DFT results

At the r2SCAN level, Re1 Si1 Zr1 (space group P-62m) shows a volume of the conventional unit cell (Z = 3) of 144.2 Å³ and a volume per atom of 16.02 Å³.

At the r2SCAN level, KCu2InF8 (space group I422) shows a volume of the conventional unit cell (Z = 2) of 310.3 Å³ and a volume per atom of 12.93 Å³.

At the LDA level, Ge3Si (space group R3m) shows a volume of the conventional unit cell (hexagonal axes) of 262.0 Å³ and a number of formula units Z of 3.

According to r2SCAN+rVV10, RbSe2Br6 (space group C2/c) has a volume of the conventional unit cell (36 atoms) of 1353 Å³ and a volume per atom of 37.58 Å³.

At the r2SCAN level, Gd1 Pb1 Pt1 (space group P-62m) shows a volume of the conventional unit cell (9 atoms) of 207.5 Å³.

According to r2SCAN0, GdRu2 (space group P63/mmc) has a volume of the conventional unit cell (12 atoms) of 216.5 Å³ and a volume per atom of 18.04 Å³.

At the r2SCAN level, Co3 Fe5 Ni2 (space group P2/m) shows a volume of the conventional unit cell of 114.3 Å³ and a number of formula units Z of 1.

At the PBEsol level, Ge1 Ru2 Si1 (space group Pmn21) shows a volume of the conventional unit cell of 111.0 Å³, a number of formula units Z of 2 and a volume per atom of 13.88 Å³.